DFT results

formula & symmetry & theory & energy offset between the first and second valence bands [eV] \\
\hline
magnesium gallium selenide & P$\bar{4}$2m, tetragonal & r2SCAN+rVV10 & 0.00 \\